First-principles data

formula	space group	theory	result
ZrCu4Zn8	I4/mmm	DFT-r2SCAN	convex hull distance ΔE_hull 0.0 meV/atom; cohesive energy of the solid 2.73 eV/atom; density of states at the Fermi level 0.32 per eV per atom; bare electronic specific heat coefficient γ 9.8 mJ/(mol K²); density 8.09 g cm⁻³
LaNiCd	Cmcm	r2SCAN+DMFT at 600 K with a fixed double counting	proportion of states on the magnetic ions at the poorer edge of the DMFT band gap, defined as 0 if the gap is absent or set by a broad band 0.00 %; electronic heat capacity coefficient by DMFT 4.98 mJ/(mol K²)